With r2SCAN, we obtain for hexagonal SrPdAs in P6$_3$/mmc, no. 194 a nearest neighbours (Pd–As) of 2.47 Å and a nearest neighbours (Sr–Pd) of 3.34 Å.
Calculations on tetragonal HfMnRhPt in I$\bar{4}$m2, no. 119 with r2SCAN yield a nearest neighbours (Hf–Pt) of 2.76 Å, a nearest neighbours (Hf–Rh) of 2.76 Å and a nearest neighbours (Mn–Rh) of 2.76 Å.
With r2SCAN, we obtain for hexagonal ordered Hf$_{0.5}$Ti$_{0.5}$As in P$\bar{6}$m2, no. 187 a nearest neighbours (Ti–As) of 2.54 Å and a nearest neighbours (Hf–As) of 2.64 Å.
Calculations on AuHf3N in Cmcm, orthorhombic with r2SCAN yield a nearest neighbours (Hf–N) of 2.24 Å and a nearest neighbours (Hf–Au) of 2.82 Å.
Calculations on orthorhombic Hg$_2$CdTe$_2$S in Cmc2$_1$, no. 36 with r2SCAN+rVV10 yield a nearest neighbours (Cd–S) of 2.53 Å, a nearest neighbours (Hg–S) of 2.58 Å and a nearest neighbours (Hg–Te) of 2.81 Å.
Calculations on hexagonal Y$_3$Ir$_2$AuZn$_3$ in P$\bar{6}$2m, no. 189 with r2SCAN yield a nearest neighbours (Ir–Zn) of 2.70 Å, a nearest neighbours (Au–Zn) of 2.71 Å and a nearest neighbours (Y–Ir) of 2.91 Å.
With r2SCAN, we obtain for trigonal RbAgGeF$_6$ in P312, no. 149 a nearest neighbours (Ge–F) of 1.81 Å, a nearest neighbours (Ag–F) of 2.45 Å and a nearest neighbours (Rb–F) of 2.82 Å.
Calculations on orthorhombic CuRh$_3$O$_6$ in Cmmm, no. 65 with r2SCAN+U yield a nearest neighbours (Rh–O) of 1.89 Å and a nearest neighbours (Cu–O) of 2.06 Å.
With r2SCAN+rVV10, we obtain for orthorhombic Sr$_2$MnTe$_3$ in Pnma, no. 62 a nearest neighbours (Mn–Te) of 2.69 Å and a nearest neighbours (Sr–Te) of 3.28 Å.
Calculations on monoclinic ordered Sc$_2$BiAs$_{0.5}$P$_{0.5}$ in P2/m, no. 10 with r2SCAN yield a nearest neighbours (Sc–P) of 2.70 Å, a nearest neighbours (Sc–As) of 2.74 Å and a nearest neighbours (Sc–Bi) of 2.97 Å.
Calculations on tetragonal Sc$_2$MgAl$_9$ in P4/mmm, no. 123 with r2SCAN yield a nearest neighbours (Sc–Al) of 2.88 Å, a nearest neighbours (Al–Al) of 2.89 Å and a nearest neighbours (Mg–Al) of 2.89 Å.
With r2SCAN, we obtain for tetragonal Sc$_2$Rh$_5$B$_2$Sb in P4/mbm, no. 127 a nearest neighbours (Rh–B) of 2.22 Å, a nearest neighbours (Sc–B) of 2.68 Å and a nearest neighbours (Rh–Sb) of 2.70 Å.
Calculations on cubic Rb$_2$CuSbCl$_6$ in Fm$\bar{3}$m, no. 225 with r2SCAN+rVV10 yield a nearest neighbours (Cu–Cl) of 2.46 Å, a nearest neighbours (Sb–Cl) of 2.65 Å and a nearest neighbours (Rb–Cl) of 3.61 Å.
Calculations on tetragonal CaRuSb in P4/nmm, no. 129 with r2SCAN yield a nearest neighbours (Ru–Sb) of 2.65 Å and a nearest neighbours (Ca–Ru) of 3.08 Å.
Calculations on monoclinic CsAc(CO$_3$)$_2$ in C2/c, no. 15 with r2SCAN yield a nearest neighbours (C–O) of 1.27 Å, a nearest neighbours (Ac–O) of 2.53 Å and a nearest neighbours (Cs–O) of 3.04 Å.
Calculations on orthorhombic Ba(ClO$_3$)$_2$ in Fdd2, no. 43 with r2SCAN yield a nearest neighbours (Cl–O) of 1.47 Å and a nearest neighbours (Ba–O) of 2.77 Å.
Calculations on SrAg2F4 in Cmmm with r2SCAN yield a nearest neighbours (Ag–F) of 2.36 Å and a nearest neighbours (Sr–F) of 2.44 Å.
With r2SCAN+rVV10, we obtain for monoclinic SrSnGe$_2$S$_6$ in C2/c, no. 15 a nearest neighbours (Ge–S) of 2.16 Å, a nearest neighbours (Sn–S) of 2.82 Å and a nearest neighbours (Sr–S) of 2.83 Å.
With r2SCAN+rVV10, we obtain for Ta4MoS8 in P-3m1 a nearest neighbours (Ta–S) of 2.46 Å and a nearest neighbours (Mo–S) of 2.49 Å.
Calculations on orthorhombic RhPt$_{14}$Sb in Cmmm, no. 65 with r2SCAN yield a nearest neighbours (Pt–Pt) of 2.71 Å and a nearest neighbours (Rh–Sb) of 2.72 Å.
Calculations on Ca2Cu2Au in C2/m with r2SCAN yield a nearest neighbours (Cu–Cu) of 2.39 Å, a nearest neighbours (Cu–Au) of 2.59 Å and a nearest neighbours (Ca–Cu) of 2.97 Å.
With r2SCAN, we obtain for monoclinic Na$_2$Li$_2$NpO$_4$ in C2/m, no. 12 a nearest neighbours (Li–O) of 1.90 Å, a nearest neighbours (Np–O) of 2.18 Å and a nearest neighbours (Na–O) of 2.43 Å.
With r2SCAN, we obtain for tetragonal Ir$_3$Ga$_2$Al in P4/mmm, no. 123 a nearest neighbours (Ir–Al) of 2.60 Å and a nearest neighbours (Ir–Ga) of 2.62 Å.
Calculations on rhombohedral RbInAl$_2$Br$_8$ in R$\bar{3}$, no. 148 with r2SCAN+rVV10 yield a nearest neighbours (Al–Br) of 2.30 Å, a nearest neighbours (In–Br) of 3.32 Å and a nearest neighbours (Rb–Br) of 3.63 Å.